Computed values

Compound; Space group; System; Method; Remark; Result
cesium zinc gold sulfide CsZnAuS2; Cmme, No. 67; -; HSE06 hybrid DFT; -; calculated band gap 2.73 eV
MgAg3ZnGa intermetallic; P21/m, No. 11; neutral Ga_{Zn} center, supercell of 36 atoms; DFT (PBEsol); -; density of states within about 0.4 eV of the Fermi level 0.247 states/eV per atom
barium copper bismuth telluride BaCuBiTe3; P21/m, No. 11; -; HSE06 hybrid DFT; -; calculated smallest direct gap 1.263 eV
trigonal SiO2(01-11)/trigonal GaPO4(10-12) interface; -; -; r2SCAN+rVV10 with HSE06 band edges; -; "valence offset (film less substrate) 0.0162 eV; conduction offset (film less substrate) 1.17 eV"
magnesium zinc phosphide MgZn2P2; P-3m1, No. 164; n-type carriers; HSE06 + SOC; -; "Seebeck coefficient at 300 K (doping 1e+18 per cm³) -466 μV/K; Seebeck coefficient at 300 K (doping 1e+19 per cm³) -271 μV/K; Seebeck coefficient at 300 K (doping 1e+20 per cm³) -106 μV/K; Seebeck coefficient at 300 K (doping 1e+21 per cm³) -40 μV/K"
Sr2SiO4; I4/mmm, No. 139; -; DFT (PBEsol); -; static permittivity 16.1
YMn2Co intermetallic; Cmcm, No. 63; -; r2SCAN meta-GGA; -; net moment 0.00 μB/atom
platinum antimonide Pt2Sb; Cmc21, No. 36; -; r2SCAN meta-GGA; -; "absorption of a small sphere in water (400 to 700 nm) 11 μm²/μm³; absorption of a small sphere in water (700 to 1350 nm) 3.3 μm²/μm³"
2H-MoS2; P63/mmc, No. 194; V_{S}–Cl_{S} complex; r2SCAN meta-GGA; Cl_S–v_S(+1) has its parts in two layers; transition level above valence band (+1/0) 0.12 eV
scandium lithium indium silicide Sc3LiIn3Si2; P-62m, No. 189; -; DFT (PBEsol); -; "density of states within about 0.2 eV of the Fermi level 0.481 states/eV per atom; shear modulus (Hill average) 27.50 GPa; Young's modulus (Hill average) 73.73 GPa; elastic constant C11 124.7 GPa; elastic constant C12 39.44 GPa; elastic constant C13 74.69 GPa"
B6P; R-3m; N on P's site; r2SCAN with HSE06 band edges; -; "transition level above valence band (0/-1) 2.15 eV; transition level below conduction band (0/-1) 1.06 eV; transition level above valence band (-1/-2) 3.15 eV; transition level below conduction band (-1/-2) 0.07 eV"
Ta4Mo3Pt intermetallic; Pmmm, No. 47; -; r2SCAN meta-GGA; -; "colour CIELAB (L*) 83; colour CIELAB (a*) -2; colour CIELAB (b*) 7; colour CIELAB (C*) 8"
Sc3Pt2Sn3 intermetallic; P-62m, No. 189; -; HSE06 hybrid DFT; doubtful: it includes the strain energy of another functional's geometry; energy of formation -1.02 eV/atom
silver gold gallium sulfide AgAuGa2S4; P2221, No. 17; -; HSE06 hybrid DFT; -; calculated band gap 1.55 eV
strontium aluminum arsenide Sr3Al2As4; C2/c, No. 15; V_{Sr} center, site (0.12, 0.37, 0.54), multiplicity 8, Wyckoff letter f; r2SCAN+rVV10 with HSE06 band edges; further charges may be stable; "unpaired electrons (charge -1) 1; unpaired electrons (charge -2) 0.00"
La2IrAgZn4 intermetallic; Amm2, No. 38; -; r2SCAN meta-GGA; -; "width of hyperbolic range 0.00 eV; mean interband ε2 from 800 to 2500 nm 39"